Computed values

Ag3MoI2Br6 (C2/m, no. 12) was studied in r²SCAN+U+rVV10, where its energy above hull equals 54 meV/atom, its states at Fermi level equals 0.43 per eV per atom, its unenhanced Sommerfeld coefficient equals 12.2 mJ/(mol K²), its density equals 5.61 g/cm³ and its formation energy with spin-orbit coupling equals -0.460 eV/atom.

Within r²SCAN+rVV10, Mg2CdZnSe4 (I-42m) is found to have a vibrational entropy (50 K) of 42.4 J/(mol K), a vibrational entropy (100 K) of 108.8 J/(mol K), a vibrational entropy (200 K) of 214.4 J/(mol K), a vibrational entropy (298 K) of 286.4 J/(mol K), a vibrational entropy (600 K) of 420.8 J/(mol K) and a vibrational entropy (1000 K) of 521.6 J/(mol K).

Within r²SCAN, Y4GeSe2S (P2/m, no. 10) is found to have an energy above hull of 8 meV/atom, a cohesive energy of 5.47 eV/atom, a states at Fermi level of 0.32 per eV per atom, an unenhanced Sommerfeld coefficient of 6.16 mJ/(mol K²) and a density of 5.40 g/cm³.

Nb2V3W3 (Cmmm, no. 65) was studied in PBEsol+DMFT, where its electronic heat capacity coefficient γ equals 27.320 mJ/(mol K²).